Computed values

When gamma-GaSe [R3m] is calculated with r2SCAN + spin-orbit coupling, the thermopower of the undoped material at 900 K assuming DOS-proportional scattering is 151 μV K⁻¹.
We ran r2SCAN on Sc3Au4Zn2 [C2/m] and found that its Sc 3d partial density of states at the Fermi level per eV per Sc atom is 0.88, its Au 5d partial density of states at the Fermi level per eV per Au atom is 0.068 and its Zn 3d partial density of states at the Fermi level per eV per Zn atom is 0.006.
When Y2MnAlC [P4/mmm] is calculated with r2SCAN, the electronic density of states at the Fermi level N(EF) is 0.39 per eV per atom.
When GaCrV3Se8 [R3m] is calculated with r2SCAN, the 4s-projected electron count per Ga site in the occupied bands is 1.1, the band center ε_4s − E_VBM of occupied Ga states is -7.75 eV, the 4p-projected electron count per Ga site in the occupied bands is 1.7, the 3d-projected electron count per Cr site in the occupied bands is 4.8, the band center ε_3d − E_VBM of occupied Cr states is -2.21 eV and the 3d-projected electron count per V site in the occupied bands is 3.7.
When BaLaCrO4 [I4mm] (at 300 K) is calculated with r2SCAN+U, the phonon thermal conductivity in the a direction inside one 100 nm grain is 3.0 W m-1 K-1, the single-grain lattice thermal conductivity κl (b axis, 100 nm grain) is 3.0 W m-1 K-1 and the lattice thermal conductivity κL of an individual 100 nm crystallite along the c axis is 2.2 W m-1 K-1.
We ran r2SCAN+rVV10 on the 121Sb Mössbauer resonance in TiSbS4 [C2/m] and found that its Sb Mössbauer isomer shift with respect to InSb is -1.90 mm/s, its electric quadrupole interaction parameter eQV_zz for antimony is -1.30 mm/s, its main component Vzz of the EFG tensor at Sb is 2.96 ×10²¹ V/m² and its EFG asymmetry parameter η at the Sb site is 0.87.
We ran r2SCAN+rVV10 on Sc5HfSb6 [C2/m] and found that its elastic constant C11 is 135 GPa, its elastic constant C12 is 41.0 GPa, its elastic constant C13 is 56.4 GPa, its elastic constant C22 is 136 GPa, its elastic constant C23 is 56.9 GPa and its elastic constant C33 is 119 GPa.
When K2UOSe3 [Immm] is calculated with r2SCAN+rVV10, the heat of formation is -1.7 eV per atom.
When BaAuScSe3 [P21/m] is calculated with r2SCAN+rVV10, the elastic constant C44 is 27.7 GPa, the elastic constant C55 is 20.7 GPa, the elastic constant C66 is 42.2 GPa, the elastic constant C15 is -7.8 GPa, the elastic constant C25 is 1.3 GPa and the elastic constant C35 is 4.8 GPa.
When Ti2N2F [I4/mmm] is calculated with r2SCAN, the modulus of the nitrogen nuclear quadrupole coupling e²Qq/h is 0.047 MHz, the highest N NQR frequency is 0.035 MHz, the main component Vzz of the EFG tensor at F is 8.19 ×10²¹ V/m² and the EFG asymmetry parameter η at the F site is 0.00.
When Tl2AgBr2Cl [Cmc21] is calculated with r2SCAN+rVV10, the nearest-neighbour bond length d(Ag–Cl) is 2.60 angstrom, the nearest-neighbour bond length d(Ag–Br) is 2.74 angstrom and the nearest-neighbour bond length d(Tl–Cl) is 2.98 angstrom.
When MnTiN2 [I41/amd] is calculated with r2SCAN, the elastic constant C11 is 474 GPa, the elastic constant C12 is 135 GPa, the elastic constant C13 is 143 GPa, the elastic constant C33 is 258 GPa, the elastic constant C44 is 151 GPa and the elastic constant C66 is 166 GPa.